First-principles data

Ca3Mg2Cu2As4 (P-3m1), temperature: 300; r²SCAN+rVV10; τ_4ph⁻¹/τ_tot⁻¹ for heat-carrying modes (r2SCAN-BTE, T = 300 K) 6 %; phonon mean free path at 50% cumulative lattice thermal conductivity at 300 K (BTE, r2SCAN) 25.4 nm
rocksalt sodium fluoride (Fm-3m); SCAN; second-order elastic constant C11 116.0 GPa; vs measured: C11 = 97 GPa (295 K)
Ge2SbTe2 (R3m); HSE06; computed smallest valence-to-conduction band separation at the same k-point 0.67 eV
GaZrTe (P4/nmm); r²SCAN; density 7.26 g/cm3; crystal binding energy relative to isolated atoms 4.37 eV atom⁻¹; D(EF) 0.42 per eV per atom
PbCuAsO4 (P-1); r²SCAN; formation energy per atom -1.23 eV atom⁻¹
Li2HgSnTe4 (I-4), temperature: 300, carriers: electrons, doping: 19; r²SCAN; ε∞ used in AMSET 7.5
trirutile-type Al2TeO6; r²SCAN; static εr 9.7
Mg8Te3SSe4 (R-3m); PBEsol; volume 22.0 Å3/atom
CoNbO4 (I41md); r²SCAN+U; magnetic moment 0.00 μB per atom
NbO2Br (niobium dioxide bromide) (P-6); the learned potential PET-MAD, at its own relaxed structure and not DFT's; MLFF-relaxed volume 22.16 Å3/atom; formation energy after relaxation with a machine-learned potential only -2.279 eV atom⁻¹; ML-potential energy above competing phases at the potential's own optimised structure 68 meV/atom
CoPt2Ni (P2/m); PBEsol; electronic DOS in a window of about ±0.4 eV centered on the Fermi energy 1.282 states/eV per atom; spin polarization around the Fermi energy -47.29 %; largest local magnetic moment (spin contribution) 1.927 μB
BaV8O20 (P2); r²SCAN+U; magnetic moment 0.00 μB per atom